| Crystal | Symmetry | Functional | Pd–Ge nearest-neighbor distance [angstrom] | Pd–Sb nearest-neighbor distance [angstrom] | La–Pd nearest-neighbor distance [angstrom] |
|---|---|---|---|---|---|
| La2Pd2GeSb | P-6m2 | r2SCAN | 2.59 | 2.59 | 3.27 |